According to r2SCAN meta-GGA, BeSnAsP (space group Cc) has a G-modulus of 51 GPa and a modulus of elasticity in tension of 124 GPa.
At the r2SCAN+rVV10 level, a film of Mg₂Sn(111) (Fm3̄m) on As₂Se₃(010) (P2₁/c) shows a work of separation of 0.595 J m-2, a shortest distance across the interface of 2.67 Å and an interface dipole Δ of -0.638 eV.
According to r2SCAN+rVV10, a film of InTe(110) (Fm3̄m) on ZnF₂(110) (P4₂/mnm), coincidence cell 2 (remark: this method failed a lab check: work of separation) has a work of separation of 0.447 J m-2.
According to r2SCAN on a learned potential's paths, vacancy-mediated Si self-diffusion in hexagonal TaSi₂ (path: the easiest) has a diffusion energy barrier of 0.50 eV.
At the HSE06 hybrid DFT level, NaBeH₃ (space group P2₁/c, #14) shows a calculated band gap E_g of 5.9 eV.
At the HSE06 hybrid DFT level, Sr₂MnAlSe₅ (space group Cmc2₁, #36) shows a calculated single-spin-channel band gap of 2.66 eV.
According to DFT (PBEsol), IrNi₄CuAl₄ (space group Cm, #8) (biaxially strained by +3% in the (100) plane) has a volume of 12 A^3/atom.
At the r2SCAN with HSE06 band edges level, a Zn vacancy defect in inverse spinel Zn₂SnO₄ (space group Imma, #74) (4c position, (x, y, z) = (0.25, 0.25, 0.25), growth chemical potentials minimizing the defect's E_form) (remark: further charges may be stable) shows a formation energy with the Fermi level at midgap of 3.31 eV.